Within r²SCAN+rVV10, O11 Pb2 Se2 V2 in P-1 is found to have a conventional cell volume (Z = 2) of 468.2 Å³.
Nb1 S8 W3 in P-6m2 was studied in PBE+D3(BJ), where its conventional cell volume equals 211.9 Å³ and its number of atoms in the cell equals 12.
Within GFN1-xTB (tight binding), S1 Se1 Zr1 in P-3m1 (remark: doubtful: it relaxed to a cell whose proportions differ from the given one's by over 8%) is found to have a conventional cell volume (Z = 2) of 137.7 Å³.
Within r²SCANh, argyrodite-type Ag7AsS6 is found to have a conventional cell volume (Z = 4) of 1164 Å³ and a volume per atom of 20.78 Å³.